Formula	Space group	Method	Energy above the convex hull [meV per atom]	Atomisation energy per atom [eV atom⁻¹]	DOS(E<sub>F</sub>) [per eV per atom]	γ<sub>bare</sub> [mJ/(mol K²)]	ρ [g cm⁻³]
Al9 Co2 Mg1	No. 191	r2SCAN meta-GGA	55	3.83	0.27	7.6	3.21